Calculated properties

| Crystal | Symmetry | Case | Method | Remark | Specific surface energy [J/m²] |
|---|---|---|---|---|---|
| HgSb2 | P-3m1 | (01-11) surface | r2SCAN+rVV10 | perhaps lowered by a distortion | 0.43 |
| Sr7PdGa16Te16Se16 | No. 3 | (100)-oriented surface | r2SCAN | - | 0.34 |
| sodium tetrathioarsenate | No. 217 | (100)-oriented surface | r2SCAN | - | 0.32 |
| ordered Mg0.75Cd0.25S | No. 221 | (310)-oriented surface | r2SCAN+rVV10 | - | 0.76 |
| Sb3Se4 | No. 12 | (20-1)-oriented surface, Sb-terminated, with Se beneath | r2SCAN+rVV10 | - | 0.22 |
| Ge3SiS8 | C2 | (112) surface | r2SCAN+rVV10 | may be polar | 0.52 |
| Mn2CrSbO6 | No. 146 | (0001)-oriented surface | r2SCAN | - | 0.72 |
| NbCoP | No. 62 | (010)-oriented surface, slab thickness = 7.1 Å | HISS | doubtful: it includes the strain energy of another functional's geometry | 2.90 |
| CuZn3O(PO4)2 | C2/m | (110) surface, ending in O over O | r2SCAN | - | 0.77 |
| LuSb15Br48 | No. 8 | (31-1)-oriented surface | r2SCAN+rVV10 | - | 0.17 |
| Ba3Ta2O8 | No. 166 | (11-20)-oriented surface | r2SCAN | - | 0.65 |
| DyNi4Si | Cmmm | (041) surface, no spin | r2SCAN | - | 2.01 |